Computed values

r²SCAN+rVV10 with HSE06 band edges gives the hydrogen vacancy (V_H) in C2H8NNaO6P2 (P-1) (chemical potentials from equilibrium with the compound's decomposition products, position 2i, (x, y, z) = (0.25, 0.92, 0.98)) a formation energy for EF in the middle of the band gap of 0.56 eV.
r²SCAN with HSE06 band edges predicts that Br on S's site in Li4P2S6 (P-3m1) (site 6i at 0.23 0.77 0.24, in the growth that favours it most) has a formation energy for EF in the middle of the band gap of 1.62 eV.
r²SCAN with HSE06 band edges gives the titanium vacancy (V_Ti) in intermetallic TiFeIrAl (F-43m) (Δμ at the growth limit of lowest defect ΔHf) a formation energy for EF in the middle of the band gap of 2.83 eV.
r²SCAN with HSE06 band edges gives hydrogen in an interstitial position (H_i) in strontium yttrium oxide (SrY2O4) (Fd-3m) (Δμ at the growth limit of lowest defect ΔHf) a formation energy for EF in the middle of the band gap of 1.08 eV.
r²SCAN with HSE06 band edges predicts that a nitrogen interstitial (N_i) in Al7BN8 (Cm) (Δμ at the growth limit of lowest defect ΔHf) (remark: further charges may be stable) has a formation energy for EF in the middle of the band gap of 3.75 eV.
r²SCAN+rVV10 with HSE06 band edges predicts that Zn vacancy in ZnIn2Se2S2 (P1) (in the growth that favours it most) (remark: further charges may be stable) has a formation energy for EF in the middle of the band gap of 1.47 eV.
r²SCAN+rVV10 with HSE06 band edges predicts that the sulfur vacancy (V_S) in CdAl4Sb4S (R3m) (Δμ at the growth limit of lowest defect ΔHf) has a formation energy for EF in the middle of the band gap of 1.50 eV.
r²SCAN with HSE06 band edges predicts that Zn vacancy in AgZnPS4 (Pna21) (in the growth that favours it most) (remark: further charges may be stable) has a formation energy for EF in the middle of the band gap of -0.08 eV.
r²SCAN with HSE06 band edges gives the barium vacancy (V_Ba) in Ba2ScO3F (I4mm) (2a site (0, 0, 0), most favorable growth conditions for the defect) a formation energy for EF in the middle of the band gap of 0.32 eV.
r²SCAN+rVV10 with HSE06 band edges gives Ni on Cu's site in stannite Cu2CdSiTe4 (I-42m) (in the growth that favours it most) a formation energy for EF in the middle of the band gap of 1.44 eV.
r²SCAN+rVV10 with HSE06 band edges predicts that the tellurium vacancy (V_Te) in mercury cadmium telluride (HgCd3Te4) (I-42m) (Δμ at the growth limit of lowest defect ΔHf) (remark: further charges may be stable) has a formation energy for EF in the middle of the band gap of 1.77 eV.
r²SCAN with HSE06 band edges predicts that a nitrogen substitutional on selenium (N_Se) in mercury rhodium selenide (HgRh2Se4) (Fd-3m) (Δμ at the growth limit of lowest defect ΔHf) has a formation energy for EF in the middle of the band gap of 3.85 eV.
r²SCAN with HSE06 band edges predicts that Nd on Sn's site in TiSn7O16 (Immm) (site 4i at 0 0 0.25, in the growth that favours it most) (remark: further charges may be stable) has a formation energy for EF in the middle of the band gap of 2.62 eV.
r²SCAN with HSE06 band edges predicts that Mg on Ga's site in Ag2Ga2SeS3 (C2) (in the growth that favours it most) has a formation energy for EF in the middle of the band gap of 0.40 eV.
r²SCAN with HSE06 band edges gives the praseodymium vacancy (V_Pr) in praseodymium gallium oxide (Pr4Ga2O9) (P21/c) (Wyck. 4e, frac. coords 0.17 0.62 0.57, defect's lowest-energy growth limit) (remark: further charges may be stable) a formation energy for EF in the middle of the band gap of 2.89 eV.
r²SCAN with HSE06 band edges predicts that As on Si's site in 24R-SiC (R3m) (site 3a at 0 0 0.46, in the growth that favours it most) has a formation energy for EF in the middle of the band gap of 1.37 eV.